According to HSEsol, In15BeAs15Te (Cm, No. 8) has a unit-cell volume (64 atoms) of 1740 Å³. At the r2SCAN+rVV10 level, Ge3SiC4 (P-6m2) shows a unit-cell volume of 120.8 Å³ and a number of atoms in the cell of 8. At the DFT (PBEsol) level, PtPd2Co (R3m, No. 160) shows a unit-cell volume (hexagonal axes, 12 atoms) of 165.8 Å³ and a volume per atom of 13.81 Å³. According to AM05, Cu2Pt3Ca (P6/mmm, No. 191) has a unit-cell volume (6 atoms) of 99.59 Å³.